Computed values

- LuCuSi in #186: r2SCAN+SOC unit cell volume (Z = 2) 102.3 Å³, volume per atom 17.04 Å³
- KCrSnS4 in #6: DFT-r2SCAN unit cell volume 172.5 Å³, number of formula units Z 1
- Sr2CuSb in #139: DFT-PBEsol volume of the unit cell 231.2 Å³, number of atoms in the cell 8, volume per atom 28.90 Å³
- Sr4BiNTe in I4mm: r2SCAN+rVV10 volume of the unit cell (Z = 2) 440.2 Å³
- Zn2PtO4 in Cmmm: r2SCAN+D3(BJ) volume of the conventional unit cell (14 atoms) 157.1 Å³, volume per atom 11.22 Å³
- HgMnSeTe in #115: DFT-PBEsol (remark: not the ground state) unit-cell volume (Z = 2) 233.4 Å³
- infinite-layer YNiO2: DFT (LDA) unit cell volume 43.08 Å³, number of atoms in the cell 4, volume per atom 10.77 Å³
- Nb2HfCN2 in #139: PET-OMat-S (machine-learned potential) cell volume (Z = 2) 138.0 Å³, volume per atom 11.50 Å³
- SnSi6C7 in #160: MACE-MPA-0 (machine-learned potential) unit-cell volume (hexagonal axes) 474.9 Å³, number of atoms in the cell 42
- KNbTe2 in #194: PET-OMat-S+D3(BJ) (machine-learned potential) conventional cell volume (Z = 2) 219.7 Å³
- Sc3Ir2Tl in #123: PET-OMat-S (machine-learned potential) conventional cell volume 114.8 Å³, number of atoms in the cell 6
- TiHfC2 in P63mc: DFT-PBEsol unit-cell volume 101.2 Å³, number of formula units Z 2, volume per atom 12.65 Å³
- Rb2IrCl2Br4 in #139: DFT-r2SCAN unit-cell volume 545.8 Å³, number of formula units Z 2
- KAgF6 in #166: DFT-r2SCAN (remark: doubtful: two programs disagree under PBEsol) volume of the unit cell (hexagonal axes, Z = 3) 356.5 Å³
- Nb6PdGa in #200: DFT-HSE06 unit cell volume 136.8 Å³, number of formula units Z 1, volume per atom 17.10 Å³
- ThPb3 in Pm-3m: DFT-PBE unit-cell volume (Z = 1) 119.3 Å³, volume per atom 29.82 Å³
- ZnSnSSe in R-3m: DFT-r2SCAN unit cell volume (hexagonal axes, Z = 6) 516.2 Å³, volume per atom 21.51 Å³
- Ag3Sb in Pm-3m: SevenNet-l3i5 (machine-learned potential) unit cell volume 79.82 Å³, number of formula units Z 1, volume per atom 19.96 Å³
- Sc3AlN4 in #12: TM unit cell volume (16 atoms) 171.3 Å³, volume per atom 10.71 Å³
- SnF4 in #139: PBE+D3(BJ) cell volume 138.6 Å³, number of formula units Z 2, volume per atom 13.86 Å³
- Mg4ThN4 in I4/m: DFT-r2SCAN unit-cell volume 233.5 Å³, number of formula units Z 2
- Li2SiS3 in #9: r2SCAN+rVV10 conventional cell volume 460.1 Å³, number of atoms in the cell 24
- Ba3SrTa2O9 in P-3m1: TM conventional cell volume 233.7 Å³, number of atoms in the cell 15, volume per atom 15.58 Å³
- B1 NaCl: DFT-r2SCAN volume of the conventional unit cell (Z = 4) 175.6 Å³, volume per atom 21.95 Å³